| Formula | Symmetry | Theory | Remark | Result |
|---|---|---|---|---|
| Cu3Co4O12 | Im-3 | r2SCAN+U | - | states at Fermi level 0.57 per eV per atom; unenhanced Sommerfeld coefficient 25.5 mJ/(mol K²); density 5.97 g/cm³ |
| W64Ta36 glass | - | r2SCAN meta-GGA | a learned potential made the glass; some cells are partly ordered | states at Fermi level 0.72 per eV per atom; bare Sommerfeld coefficient 2.0 ×10⁻⁴ k_B/K per atom |
| SmRu2 | P63/mmc | r2SCAN meta-GGA | - | states at Fermi level 0.97 per eV per atom; unenhanced Sommerfeld coefficient 6.90 mJ/(mol K²); density 10.78 g/cm³; net moment without 4f moments 0.00 μB per formula unit |
| W59Cu29Al12 glass | - | r2SCAN meta-GGA | a learned potential made the glass; some cells are partly ordered | states at Fermi level 0.54 per eV per atom; bare Sommerfeld coefficient 1.6 ×10⁻⁴ k_B/K per atom |
| amorphous Ni50B34W10Ta6 | - | r2SCAN meta-GGA | a learned potential made the glass | states at Fermi level 0.51 per eV per atom; bare Sommerfeld coefficient 1.4 ×10⁻⁴ k_B/K per atom |
| Sm6Co2Ga | Immm, #71 | r2SCAN meta-GGA | - | states at Fermi level 0.65 per eV per atom; unenhanced Sommerfeld coefficient 13.86 mJ/(mol K²); density 7.78 g/cm³; net moment without 4f moments 0.00 μB per formula unit |
| W80Si20 glass | - | r2SCAN meta-GGA | a learned potential made the glass | states at Fermi level 0.56 per eV per atom; bare Sommerfeld coefficient 1.6 ×10⁻⁴ k_B/K per atom |
| amorphous Ti70B30 | - | r2SCAN meta-GGA | a learned potential made the glass | states at Fermi level 0.83 per eV per atom; bare Sommerfeld coefficient 2.4 ×10⁻⁴ k_B/K per atom |
| Ni50W28B22 glass | - | r2SCAN meta-GGA | a learned potential made the glass | states at Fermi level 0.64 per eV per atom; bare Sommerfeld coefficient 1.8 ×10⁻⁴ k_B/K per atom |
| W76La24 glass | - | r2SCAN meta-GGA | a learned potential made the glass; the alloy has partly unmixed | states at Fermi level 0.86 per eV per atom; bare Sommerfeld coefficient 2.4 ×10⁻⁴ k_B/K per atom |
| amorphous Zr50Ti31Al19 | - | r2SCAN meta-GGA | a learned potential made the glass | states at Fermi level 1.1 per eV per atom; bare Sommerfeld coefficient 3.1 ×10⁻⁴ k_B/K per atom |
| Mg70Ga20Zn10 glass | - | r2SCAN meta-GGA | a learned potential made the glass | states at Fermi level 0.34 per eV per atom; bare Sommerfeld coefficient 0.95 ×10⁻⁴ k_B/K per atom |